DFT results

orthorhombic Zn₂CdMg₂Se₅ (space group Imm2)
functional: r²SCAN
powder SHG coefficient: 11.2 pm/V
maximum SHG coefficient d for parallel pump and harmonic polarizations: 16.2 pm/V
Miller's ratio: 0.129 pm/V

monoclinic CdMgTe₂ (space group Pm)
functional: r2SCAN+rVV10
cell volume per atom: 34 A^3/atom